Computed values

r2SCAN+U run on Tl2NiPtO6 in C2/m, #12 finished: computed band gap = 0.00 eV
DFT-HSE06 run on K4Tl8La4SeS11 in Pm finished: computed band gap = 2.05 eV
DFT-HSE06 run on CaAg5Si in P4/mmm, #123 finished: computed band gap = 0.00 eV
DFT-PBEsol run on Mg3Y4Ga in P4/mmm, #123 finished: computed band gap = 0.00 eV